Calculated properties

r²SCAN predicts that Al(001) contact on Ge(001) with interfacial Ge replaced by S (1.55×10¹⁴ per cm²) (remark: another sort of site lies lower; an idealized interface; this method failed its lab check) has an E(Ge site, interior of Ge) − E(main interface site) of 1.60 eV, an energy at the substitutional site in the sixth Ge atomic layer relative to the main interface site of 1.47 eV, a substitutional impurity energy in the third atomic plane of germanium, referenced to the principal interface site of 0.89 eV, a site energy when replacing a host atom in the second germanium atomic layer, with the main interface site taken as zero of 0.00 eV, an energy difference ΔE for Ge-site substitution in the first Ge atomic layer, measured from the main interface site of 0.07 eV and an energy difference ΔE for Al-site substitution in the first Al atomic layer, measured from the main interface site of -0.35 eV.
HSE predicts that Al substituting for Si at the Mo(110)/4H-SiC(0001) interface (1.22×10¹⁴ per cm²) (remark: a lone dopant may differ; an idealized interface; the same calculation in r2SCAN failed its lab check on Si and Ge) has a substitutional site energy on the Si site in the interior of 4H-SiC, relative to the main interface site of 1.18 eV and an E_rel (X_Si, layer 3 of 4H-SiC) vs. main interface site of 0.00 eV.
HSE gives S in place of As at the interface of TiN(001) on In0.5Ga0.5As(001) (1.44×10¹⁴ per cm²) (remark: an idealized interface; the same calculation in r2SCAN failed its lab check on Si and Ge) a dopant energy on the As sublattice deep inside In₀.₅Ga₀.₅As, relative to the primary interface site of 1.29 eV, an energy relative to the main interface site (As site, third atomic layer of In₀.₅Ga₀.₅As) of 0.71 eV and a relative energy when substituting for As in the first In₀.₅Ga₀.₅As atomic layer (main interface site = 0) of 0.00 eV.
r²SCAN gives Ge→B substitution at the NiGe(001)/Ge(001) junction interface (1.03×10¹⁴ per cm²) (remark: another sort of site lies lower; the contact is strongly strained; an idealized interface; this method failed its lab check) an E(Ge site, interior of Ge) − E(main interface site) of 0.42 eV, a relative energy (Ge site in the 7th atomic layer of Ge vs. main interface site) of 0.38 eV, a substitutional impurity energy in the third atomic plane of germanium, referenced to the principal interface site of 0.17 eV, a site energy when replacing a host atom in the second germanium atomic layer, with the main interface site taken as zero of 0.18 eV, an E_rel of the interface interstitial vs. the main interface site of -0.16 eV and an energy difference ΔE for Ge-site substitution in the first Ge atomic layer, measured from the main interface site of 0.24 eV.
HSE gives As in place of Ge at the interface of NiGe(010) on Ge(001) (1.55×10¹⁴ per cm²) (remark: an idealized interface; the same calculation in r2SCAN failed its lab check) an E(Ge site, interior of Ge) − E(main interface site) of 0.88 eV, a substitutional impurity energy in the third atomic plane of germanium, referenced to the principal interface site of 0.24 eV, a relative energy when substituting for Ge in the first NiGe atomic layer (main interface site = 0) of 0.00 eV, an energy for Ge-site substitution in the second NiGe atomic layer with respect to the main interfacial site of 0.10 eV and a dopant energy on the Ge sublattice deep inside NiGe, relative to the primary interface site of 0.28 eV.
r²SCAN gives Si→Al substitution at the Er₃Si₅(11-21)/Si(001) junction interface (1.69×10¹⁴ per cm²) (remark: another sort of site lies lower; an idealized interface; this method failed its lab check) an E(Si site, interior of Si) − E(main interface site) of 1.03 eV, a relative energy (Si site in the 7th atomic layer of Si vs. main interface site) of 0.99 eV, a substitutional impurity energy in the third atomic plane of silicon, referenced to the principal interface site of 0.74 eV, an energy difference ΔE for Si-site substitution in the first Si atomic layer, measured from the main interface site of 0.16 eV, an energy for Si-site substitution in the second Er₃Si₅ atomic layer with respect to the main interfacial site of 0.27 eV and an energy relative to the main interface site (Si site, third atomic layer of Er₃Si₅) of 0.00 eV.
r²SCAN gives Bi in place of Si at the interface of C54-TiSi2(311) on Si(111) (1.3×10¹⁴ per cm²) (remark: the contact is strongly strained; an idealized interface; this method failed its lab check) an E(Si site, interior of Si) − E(main interface site) of 1.07 eV, an energy at the substitutional site in the sixth Si atomic layer relative to the main interface site of 0.97 eV, a substitutional impurity energy in the third atomic plane of silicon, referenced to the principal interface site of 0.19 eV, a site energy when replacing a host atom in the second silicon atomic layer, with the main interface site taken as zero of 0.00 eV, an energy difference ΔE for Si-site substitution in the first Si atomic layer, measured from the main interface site of 0.40 eV and a ΔE(X_Si, bulk C54-TiSi₂), referenced to the main interface site of 1.19 eV.
r²SCAN predicts that cobalt replacing titanium at the interface of C54 TiSi₂(111) on Si(001) (1.12×10¹⁴ per cm²) (remark: an idealized interface; this method failed its lab check) has an energy change on moving from the main interface site to an interstitial site in the bulk of silicon of 2.48 eV, an energy difference ΔE for Si-site substitution in the first Si atomic layer, measured from the main interface site of 0.02 eV, a relative energy of a dopant substituting for Ti in the 2nd atomic layer of C54 TiSi₂ (main interface site = 0) of 0.00 eV, an E(Ti site, 3rd atomic layer of C54-TiSi₂) − E(main interface site) of 0.48 eV and a ΔE(X_Ti, bulk C54-TiSi₂), referenced to the main interface site of 1.46 eV.
HSE gives hydrogen at an interfacial interstitial position in the MoSi₂(110)/Si(001) contact (1.12×10¹⁴ per cm²) (remark: an idealized interface; the same calculation in r2SCAN failed its lab check) an energy change on moving from the main interface site to an interstitial site in the bulk of silicon of 1.85 eV, a relative energy when substituting for Si in the first MoSi₂ atomic layer (main interface site = 0) of 0.16 eV, an E_rel of the interface interstitial vs. the main interface site of 0.00 eV and an energy of an interstitial in bulk MoSi₂ relative to the main interface site of 1.29 eV.